Within r2SCAN, Au2RhCa8 (C2/m) (remark: metallic, and in good metals electrons carry most of the heat) is found to have a bulk over shear modulus of 2.42, a longitudinal sound speed of 3.14 km/s, a transverse sound speed of 1.62 km/s, a mean sound speed of 1.82 km/s, a Debye temperature of 169 K and a minimum lattice thermal conductivity of 0.35 W/(m K).
RbTe2O6 (Fd-3m) was studied in r2SCAN, where its energy of formation equals -1.26 eV/atom.
NaGeO6I (P312) (-3% (0001) biaxial strain) was studied in LDA, where its lowest optical phonon at the zone centre (negative if imaginary) equals 142.2 cm⁻¹.
BaNbP2O8 (C2/m) was studied in r2SCAN shifted to the HSE06 gap, where its calculated onset above band gap equals 0.61 eV, its onset of direct absorption at 10 per μm equals 3.50 eV, its direct absorption at 589 nm equals 0.00 per μm and its efficiency of an ideal solar cell 0.5 μm thick by direct absorption equals 3.8 %.
Within r2SCAN+rVV10, CdCs3Ge2Br9 (P-3m1) is found to have an energy above hull of 16 meV/atom, a cohesive energy of 2.98 eV/atom and a density of 4.57 g/cm³.
Within r2SCAN, BeCdZn2S4 (Cm) is found to have a hole mass (harmonic mean over directions) of 0.504 m_e.
NiZr2P (P21/m) was studied in r2SCAN, where its elastic constant (C46) equals 6.6 GPa.
Within HSE06, C24H12Br2O6 (P-1) is found to have a calculated band gap of 4.48 eV.